| Compound | Space group | System | Method | Remark | Result |
|---|---|---|---|---|---|
| (001) Zr5TaN6 surface | No. 12 | a half layer of Zr termination above 3 N | r2SCAN | - | surface energy γ 2.6 J m⁻² |
| Rb3Na3CaBr8 | No. 166 | - | r2SCAN+rVV10 | - | ⟨V_Bader⟩(Rb) 28.6 Å^3; ⟨V_Bader⟩(Na) 9.9 Å^3; ⟨V_Bader⟩(Ca) 13.8 Å^3; ⟨V_Bader⟩(Br) 43.9 Å^3 |
| LaIn0.875Y0.125O3 | No. 62 | randomly mixed alloy | HSE06 | - | calculated band gap with SOC 4.58 eV; calculated bowing parameter b of the energy gap -0.02 eV |
| Ba2YAuO6 | Fm-3m | - | r2SCAN | - | a 8.388 Å; crystallographic density Dx 7.389 g/cc; avg. NN distance rNN 2.210 Å |
| hafnium oxysulfide (HfOS) | No. 198 | - | r2SCAN | - | cell volume per atom 15 Å3/atom |
| BaCu5As3 | Cmcm | - | r2SCAN | - | CIELAB lightness 70; redness (a*) -4; CIELAB yellow-blue coordinate b* -4; CIELAB chroma 6 |
| Ca3Cd3CoO8 | No. 166 | - | r2SCAN+U | - | ⟨V_Bader⟩(Ca) 11.5 Å^3; ⟨V_Bader⟩(Cd) 15.2 Å^3; ⟨V_Bader⟩(Co) 7.1 Å^3; ⟨V_Bader⟩(O) 14.0 Å^3 |
| W3N | P6322 | on the lattice of Ti3N | r2SCAN | - | phonon-limited in-plane resistivity ρab at 300 K 66.01 μΩ·cm; phonon-induced electrical resistivity in the c direction at 300 K 61.75 μΩ·cm; electron-phonon mass enhancement parameter λ 0.877; mean free path of electrons at 300 K 2.172 nm |
| ordered Ba0.5Sr0.5Al2 | No. 44 | - | r2SCAN | - | distance between nearest aluminum atoms 2.79 Å; minimum strontium–aluminum bond distance d_min 3.27 Å; minimum barium–aluminum bond distance d_min 3.34 Å |
| K3InCl4 | No. 65 | - | r2SCAN+rVV10 | - | minimum potassium–chlorine bond distance d_min 3.09 Å; minimum indium–chlorine bond distance d_min 3.16 Å |
| Sc5Cu4Al | P4/mmm | - | HSE06 | - | formation energy from the elements -0.3 eV/atom |
| KLiTiF6 | P21/c | - | at 0 K, the Pockels tensor | - | largest linear electro-optic coefficient at constant strain 0.00 pm/V; constant-strain EO figure of merit n³r in the most favorable direction 0.0 pm/V; maximum clamped n³r/ε (ε along the applied field) 0.00 pm/V |
| Be3Sn on a-HfO2 | - | - | r2SCAN with HSE06 band edges | a learned potential made the glass; doubtful | ΦBp 4.412 eV |
| fluorite-type radium fluoride | - | - | PET-MAD-S 1.6 (machine-learned potential) | - | bulk modulus 54 GPa |
| (100) Ba2MnPd3Sb4 surface | No. 115 | BaPd2Sb2 termination above BaMnPdSb2 and, on the other side, BaMnPdSb2 termination above BaPd2Sb2 | r2SCAN+rVV10 | - | avg. surface energy γs 0.90 J m⁻²; azimuthally averaged mean surface stress (tensile > 0) 1.2 N/m |
| Cu2SiS3 | No. 36 | - | r2SCAN's bands fitted to HSE06's (with spin-orbit coupling) | - | input bandgap (HSE06+SOC) 2.37 eV |
| α-silicon nitride | - | Mn_Si center, Wyckoff site 6c, atomic coordinates 0.08, 0.51, 0 | r2SCAN with HSE06 band edges | further charges may be stable | ZPL energy for hole capture by the -2 charge state 3.70 eV; lattice reorganization energy λ (h⁺ capture, initial q = -2) 0.80 eV; mean phonon energy of the q → q + 1 hole-capture transition with q = -2 92 meV; lower bound on the electron–phonon coupling strength (Huang–Rhys S) for hole capture at defect charge -2 8.7; classical barrier for nonradiative hole capture in charge state -2 2.61 eV; PL peak position for radiative hole capture by the -2 charge state 2.90 eV |
| indium(III) chloride (InCl3) | No. 148 | - | r2SCAN+rVV10 shifted to the HSE06 gap | - | threshold energy for direct absorption of 1 per micrometer 5.10 eV; calculated optical absorption onset relative to Eg 0.06 eV; threshold energy for direct absorption of 10 per micrometer 5.48 eV; linear absorption coefficient (direct transitions, 589 nm) 0.00 per μm; ideal solar cell efficiency for a 0.5 μm thick absorber with direct absorption only 0.0 % |
| Cr3Si/ZnTe(001) | - | - | r2SCAN with HSE06 band edges | this method failed a lab check: a barrier's change between two contacts on one III–V crystal; this method failed a lab check: a barrier's change between two nitrides or other such compounds on Si or Ge | ΦBn 1.39 eV; ΦBp 0.56 eV |
| YCo2NiB | No. 123 | - | r2SCAN + SOC | - | Co orbital moment for magnetization along [110] 0.042 Bohr magnetons |
| C4H4Li2O6 | C2221 | - | r2SCAN+rVV10 and r2SCAN | - | Fröhlich α (electrons) 4.38; conduction-band polaron binding energy 323 meV; hole–LO-phonon Fröhlich coupling αh 8.24; average ħω_LO 67 meV |
| CoCrF6 | No. 2 | - | r2SCAN+U | - | formation energy from the elements -2.6 eV/atom |
| SrRhH5 | Pbcm | - | r2SCAN | - | modulus of elasticity in shear 31.5 GPa; modulus of elasticity in tension 79.3 GPa; lateral contraction ratio ν 0.26; crystallographic density Dx 4.60 g/cc; bulk modulus 55.0 GPa; A^U 0.12 |
| Nb3CrAl2B2 | No. 156 | - | LDA | - | average DOS within approximately ±0.2 eV of the Fermi level 0.452 states/eV per atom |